La₁₆CuNi₇O₃₂ [P1̄] | r2SCAN+U | unit cell volume 764.4 Å³ | number of formula units Z 1 | volume per atom 13.65 Å³
Ga₂NAs [Pm] | GGA-PBEsol | cell volume V (16 atoms) 264.2 Å³
Y13Rh4Bi9Te4 [R3] | r²SCAN | unit cell volume (hexagonal axes) 2601 Å³ | number of atoms in the cell 90 | volume per atom 28.90 Å³
AuNbSbTe₄ [P3] | r2SCAN+rVV10 | volume of the unit cell (63 atoms) 1830 Å³
Li₂(B₂H₇)(BH₄) [Cmmm] | r²SCAN | unit-cell volume (Z = 4) 593.3 Å³
Mg₂SnO₄ (magnesium orthostannate) [Cmc2₁] | r²SCAN | unit cell volume (Z = 4) 298.4 Å³ | volume per atom 10.66 Å³
A15 Ta₃Pt | EAM (force field) | cell volume V (8 atoms) 145.0 Å³
Pd4GeSi3 [P21] | GGA-PBEsol | cell volume V (16 atoms) 237.8 Å³